Simulation summary

Formula  Space group  Functional  Result
Hg3Te2IBr  C2/m, No. 12  r2SCAN+rVV10  average volume of mercury atoms by Bader partitioning 26.3 Å^3; average volume of tellurium atoms by Bader partitioning 36.5 Å^3; average volume of iodine atoms by Bader partitioning 44.0 Å^3; average volume of bromine atoms by Bader partitioning 36.1 Å^3
CuCr2PuO8  Cmmm, No. 65  r2SCAN+U  average volume of copper atoms by Bader partitioning 8.1 Å^3; average volume of chromium atoms by Bader partitioning 7.1 Å^3; average volume of plutonium atoms by Bader partitioning 13.7 Å^3; average volume of oxygen atoms by Bader partitioning 11.8 Å^3
La3SnN  P63/mmc, No. 194  r2SCAN+rVV10  average volume of lanthanum atoms by Bader partitioning 24.7 Å^3; average volume of tin atoms by Bader partitioning 44.6 Å^3; average volume of nitrogen atoms by Bader partitioning 13.9 Å^3
Hf3Co2Rh  P4/mmm, No. 123  r2SCAN  average volume of hafnium atoms by Bader partitioning 13.9 Å^3; average volume of cobalt atoms by Bader partitioning 17.8 Å^3; average volume of rhodium atoms by Bader partitioning 21.1 Å^3
Ba4Te3Br2  C2/m, No. 12  r2SCAN+rVV10  average volume of barium atoms by Bader partitioning 29.9 Å^3; average volume of tellurium atoms by Bader partitioning 59.1 Å^3; average volume of bromine atoms by Bader partitioning 44.3 Å^3
Y4Pd2O  I4/mmm, No. 139  r2SCAN  average volume of yttrium atoms by Bader partitioning 17.1 Å^3; average volume of palladium atoms by Bader partitioning 36.6 Å^3; average volume of oxygen atoms by Bader partitioning 13.0 Å^3
ScCo2RhB  P4/mmm, No. 123  r2SCAN  average volume of scandium atoms by Bader partitioning 10.0 Å^3; average volume of cobalt atoms by Bader partitioning 13.2 Å^3; average volume of rhodium atoms by Bader partitioning 18.0 Å^3; average volume of boron atoms by Bader partitioning 7.2 Å^3
La2RhSi3  P6/mmm, No. 191  r2SCAN  average volume of lanthanum atoms by Bader partitioning 21.9 Å^3; average volume of rhodium atoms by Bader partitioning 23.9 Å^3; average volume of silicon atoms by Bader partitioning 20.8 Å^3
C18H18Eu2N2O22  P-1  r2SCAN+rVV10  average volume of nitrogen atoms by Bader partitioning 13.2 Å^3; average volume of hydrogen atoms by Bader partitioning 3.0 Å^3; average volume of europium atoms by Bader partitioning 14.3 Å^3; average volume of carbon atoms by Bader partitioning 7.5 Å^3; average volume of oxygen atoms by Bader partitioning 16.0 Å^3
Cu3Au  P63/mmc, No. 194  r2SCAN  average volume of copper atoms by Bader partitioning 11.2 Å^3; average volume of gold atoms by Bader partitioning 18.3 Å^3
Fe3Au2  I4/mmm, No. 139  r2SCAN  average volume of iron atoms by Bader partitioning 11.5 Å^3; average volume of gold atoms by Bader partitioning 18.5 Å^3
La6RuRhIr2  R3, No. 146  r2SCAN  average volume of lanthanum atoms by Bader partitioning 27.3 Å^3; average volume of ruthenium atoms by Bader partitioning 31.6 Å^3; average volume of rhodium atoms by Bader partitioning 31.8 Å^3; average volume of iridium atoms by Bader partitioning 33.8 Å^3
SrLa2SbN  P4/mmm, No. 123  r2SCAN+rVV10  average volume of strontium atoms by Bader partitioning 19.2 Å^3; average volume of lanthanum atoms by Bader partitioning 24.7 Å^3; average volume of antimony atoms by Bader partitioning 46.9 Å^3; average volume of nitrogen atoms by Bader partitioning 15.8 Å^3
TcBr4  Pbca  r2SCAN+rVV10  average volume of technetium atoms by Bader partitioning 14.0 Å^3; average volume of bromine atoms by Bader partitioning 32.4 Å^3
Zr3Fe  C2/m  r2SCAN  average volume of zirconium atoms by Bader partitioning 19.7 Å^3; average volume of iron atoms by Bader partitioning 21.7 Å^3
Mg4Ga5Sn  P4/mmm, No. 123  r2SCAN  average volume of magnesium atoms by Bader partitioning 6.8 Å^3; average volume of gallium atoms by Bader partitioning 28.7 Å^3; average volume of tin atoms by Bader partitioning 23.9 Å^3
Pt8Ga2Sn  C2/m, No. 12  r2SCAN  average volume of platinum atoms by Bader partitioning 17.4 Å^3; average volume of gallium atoms by Bader partitioning 9.9 Å^3; average volume of tin atoms by Bader partitioning 14.3 Å^3
BiFeSe  Pbca, No. 61  r2SCAN  average volume of iron atoms by Bader partitioning 13.4 Å^3; average volume of bismuth atoms by Bader partitioning 28.3 Å^3; average volume of selenium atoms by Bader partitioning 25.8 Å^3
ZrVGe  I4/mmm, No. 139  r2SCAN  average volume of zirconium atoms by Bader partitioning 15.5 Å^3; average volume of vanadium atoms by Bader partitioning 13.1 Å^3; average volume of germanium atoms by Bader partitioning 22.7 Å^3
ScHfZn4  F-43m, No. 216  r2SCAN  average volume of scandium atoms by Bader partitioning 12.0 Å^3; average volume of hafnium atoms by Bader partitioning 18.2 Å^3; average volume of zinc atoms by Bader partitioning 16.9 Å^3
C19H15N3  P-1, No. 2  r2SCAN+rVV10  average volume of carbon atoms by Bader partitioning 10.6 Å^3; average volume of hydrogen atoms by Bader partitioning 6.7 Å^3; average volume of nitrogen atoms by Bader partitioning 13.6 Å^3
ordered Sr0.25Ca0.75Se  Cmmm, No. 65  r2SCAN+rVV10  average volume of strontium atoms by Bader partitioning 18.6 Å^3; average volume of calcium atoms by Bader partitioning 14.0 Å^3; average volume of selenium atoms by Bader partitioning 38.7 Å^3
FrCeCdTe3  Cmcm, No. 63  r2SCAN+rVV10  average volume of francium atoms by Bader partitioning 44.6 Å^3; average volume of cerium atoms by Bader partitioning 22.7 Å^3; average volume of cadmium atoms by Bader partitioning 22.9 Å^3; average volume of tellurium atoms by Bader partitioning 49.2 Å^3
CsScCl2F2  P4/mmm  r2SCAN+rVV10  average volume of cesium atoms by Bader partitioning 34.1 Å^3; average volume of scandium atoms by Bader partitioning 8.7 Å^3; average volume of chlorine atoms by Bader partitioning 32.4 Å^3; average volume of fluorine atoms by Bader partitioning 16.6 Å^3
Pd4Cu5Si  P-1  r2SCAN  average volume of palladium atoms by Bader partitioning 15.6 Å^3; average volume of copper atoms by Bader partitioning 11.1 Å^3; average volume of silicon atoms by Bader partitioning 11.0 Å^3
IrPd3Al4  R3, No. 146  r2SCAN  average volume of iridium atoms by Bader partitioning 27.6 Å^3; average volume of palladium atoms by Bader partitioning 21.1 Å^3; average volume of aluminum atoms by Bader partitioning 5.9 Å^3
Mg2IrGa  P63/mmc, No. 194  r2SCAN  average volume of magnesium atoms by Bader partitioning 6.4 Å^3; average volume of iridium atoms by Bader partitioning 38.0 Å^3; average volume of gallium atoms by Bader partitioning 18.7 Å^3
Li2MgIr  P-43m  r2SCAN  average volume of lithium atoms by Bader partitioning 3.4 Å^3; average volume of magnesium atoms by Bader partitioning 6.4 Å^3; average volume of iridium atoms by Bader partitioning 44.9 Å^3
Y8CP3Se4  R-3m, No. 166  r2SCAN  average volume of yttrium atoms by Bader partitioning 15.3 Å^3; average volume of carbon atoms by Bader partitioning 23.3 Å^3; average volume of phosphorus atoms by Bader partitioning 30.0 Å^3; average volume of selenium atoms by Bader partitioning 31.8 Å^3
Na3PaU2S6  C2/m, No. 12  r2SCAN  average volume of sodium atoms by Bader partitioning 9.2 Å^3; average volume of protactinium atoms by Bader partitioning 20.7 Å^3; average volume of uranium atoms by Bader partitioning 21.4 Å^3; average volume of sulfur atoms by Bader partitioning 31.0 Å^3
Mo2Cu3Ga8  I-43d, No. 220  r2SCAN  average volume of molybdenum atoms by Bader partitioning 16.1 Å^3; average volume of copper atoms by Bader partitioning 14.0 Å^3; average volume of gallium atoms by Bader partitioning 17.1 Å^3
monoclinic NbO(PO4)  P21/c, No. 14  r2SCAN  average volume of niobium atoms by Bader partitioning 8.9 Å^3; average volume of phosphorus atoms by Bader partitioning 2.8 Å^3; average volume of oxygen atoms by Bader partitioning 16.4 Å^3